Calculations on the 121Sb Mössbauer spectrum of Au3GeSb2 (space group I4/mmm) with DFT (r2SCAN) yield a Sb isomer shift relative to InSb of -1.48 mm/s, a nuclear quadrupole coupling constant of antimony of 2.43 mm/s, a Vzz at the Sb nucleus of -5.54 ×10²¹ V/m² and a Sb quadrupolar asymmetry parameter ηQ of 0.03.